{"compound": "Ag2CrO6P", "space_group": "No. 12", "method": "r2SCAN", "computed minimum direct band gap [eV]": 0.71}
{"compound": "BiSbS3", "space_group": "No. 12", "method": "r²SCAN+rVV10", "computed minimum direct band gap [eV]": 1.20, "computed electronic band gap Eg with SOC included [eV]": 0.84}
{"compound": "YSc3O6", "space_group": "P21/m", "system": "Cl on O's site, site 2e at 0.12 0.25 0.96", "method": "r²SCAN with HSE06 band edges", "remark": "further charges may be stable", "(+1/0) donor level above the valence band [eV]": 4.23, "(+1/0) donor level below the conduction band [eV]": 0.04}
{"compound": "LaY3Sc4O12", "space_group": "Pm", "method": "r2SCAN", "elastic tensor component C44 [GPa]": 103, "elastic tensor component C55 [GPa]": 84.3, "elastic tensor component C66 [GPa]": 83.8, "elastic tensor component C15 [GPa]": 8.4, "elastic tensor component C25 [GPa]": -1.8, "elastic tensor component C35 [GPa]": 2.2}